| compound | symmetry | functional | remark | result |
|---|---|---|---|---|
| Cu<sub>3</sub>NRh | Pm-3m, no. 221 | BLYP | - | unit-cell volume 60.67 Å³; number of atoms in the cell 5 |
| AuNi<sub>7</sub> | Fm-3m, no. 225 | EAM (force field) | - | unit-cell volume (Z = 4) 372.3 Å³ |
| La<sub>2</sub>PtSe | R-3m, no. 166 | MACE-MPA-0 (machine-learned potential) | - | unit-cell volume (hexagonal axes) 346.2 Å³; number of formula units Z 3 |
| NiPt<sub>3</sub>TiZn<sub>3</sub> | Pm, no. 6 | DFT-r2SCAN | - | unit-cell volume 112.0 Å³; number of formula units Z 1 |
| LaMgSr<sub>4</sub> | Amm2, no. 38 | DFT-r2SCAN | - | unit-cell volume (12 atoms) 548.7 Å³ |
| Ni<sub>3</sub>OsPt<sub>4</sub> | I4/mmm, no. 139 | r2SCAN+rVV10 | - | unit-cell volume (Z = 2) 213.7 Å³ |
| AgAuMg<sub>2</sub> | P4/mmm, no. 123 | DFT-r2SCAN | - | unit-cell volume 70.75 Å³; number of formula units Z 1; volume per atom 17.69 Å³ |
| hexagonal close-packed Y | - | MEAM (force field) | - | unit-cell volume (2 atoms) 66.35 Å³ |
| Ge<sub>2</sub>La<sub>2</sub>Sn | P4/mbm, no. 127 | DFT-PBEsol | - | unit-cell volume (10 atoms) 253.8 Å³ |
| AlAs<sub>3</sub>Ga<sub>3</sub>Sb | Cm, no. 8 | DFT-PBEsol | - | unit-cell volume 773.8 Å³; number of formula units Z 4 |
| cubic AsB | - | r2SCAN+rVV10 | - | unit-cell volume 108.9 Å³; number of formula units Z 4; volume per atom 13.61 Å³ |
| Lu<sub>2</sub>SbSe | R-3m, no. 166 | r2SCAN+rVV10 | - | unit-cell volume (hexagonal axes) 295.8 Å³; number of atoms in the cell 12 |
| BBe<sub>2</sub>Co<sub>4</sub>Li | I4/mmm, no. 139 | DFT-r2SCAN | - | unit-cell volume 142.9 Å³; number of atoms in the cell 16 |
| BaO<sub>6</sub>SbSrV | F-43m, no. 216 | PET-OMat-S (machine-learned potential) | - | unit-cell volume (40 atoms) 538.9 Å³ |
| MnNi<sub>31</sub>O<sub>32</sub> | Pmmm, no. 47 | r2SCAN+U | - | unit-cell volume (Z = 1) 588.8 Å³; volume per atom 9.200 Å³ |
| AlAsGaSb | R3m, no. 160 | SevenNet-0 (machine-learned potential) | - | unit-cell volume (hexagonal axes) 323.9 Å³; number of formula units Z 3 |
| HfNi<sub>3</sub>Pt<sub>3</sub>Zr | P6<sub>3</sub>/mmc, no. 194 | DFT-PBE | - | unit-cell volume 238.9 Å³; number of formula units Z 2 |
| Ru2TiGe | Fm-3m | BEEF-vdW | - | unit-cell volume 226.1 Å³; number of atoms in the cell 16 |
| YVIr2Al | I-4m2 | MACE-MPA-0 (machine-learned potential) | - | unit-cell volume 179.6 Å³; number of atoms in the cell 10; volume per atom 17.96 Å³ |
| CuGaY<sub>2</sub> | Fm-3m, no. 225 | DFT (LDA) | - | unit-cell volume 328.0 Å³; number of atoms in the cell 16 |
| Ga<sub>3</sub>InN<sub>4</sub> | P-4m2, no. 115 | OFR2 | - | unit-cell volume (8 atoms) 98.74 Å³ |
| CdTe<sub>2</sub>Zn | P4/mmm, no. 123 | DFT-PBEsol | - | unit-cell volume (4 atoms) 100.1 Å³ |
| CrGeZr | Pnma, no. 62 | DFT-r2SCAN | - | unit-cell volume (Z = 4) 206.8 Å³ |
| KO<sub>2</sub>Sn | P-1, no. 2 | DFT-r2SCAN | - | unit-cell volume (Z = 4) 281.0 Å³; volume per atom 17.56 Å³ |
| NiAs-type AsTi | - | DFT-r2SCAN | - | unit-cell volume (4 atoms) 70.52 Å³ |
| Pb2ZnWO6 | Fm-3m | CHGNet 0.3.0 (machine-learned potential) | - | unit-cell volume 535.0 Å³; number of formula units Z 4; volume per atom 13.37 Å³ |
| Ba<sub>2</sub>O<sub>6</sub>TeZn | R-3m, no. 166 | DFT-r2SCAN | - | unit-cell volume (hexagonal axes, Z = 6) 846.6 Å³ |
| C<sub>6</sub>CaMgP | P3m1, no. 156 | DFT-r2SCAN | - | unit-cell volume (9 atoms) 116.7 Å³ |
| O<sub>2</sub>V | Pmc2<sub>1</sub>, no. 26 | DFT-PBE | not the ground state; doubtful: the cell's symmetry or starting geometry may have kept it from a lower structure | unit-cell volume 132.0 Å³; number of formula units Z 4 |
| BeCd<sub>2</sub>Te<sub>3</sub> | Cmc2<sub>1</sub>, no. 36 | DFT-r2SCAN | - | unit-cell volume 729.7 Å³; number of atoms in the cell 24 |
| Be<sub>2</sub>Ni | I4/mmm, no. 139 | DFT-r2SCAN | - | unit-cell volume (6 atoms) 50.88 Å³ |
| SSeSn | Pm, no. 6 | PET-OMat-S+D3(BJ) (machine-learned potential) | - | unit-cell volume (12 atoms) 291.7 Å³; volume per atom 24.31 Å³ |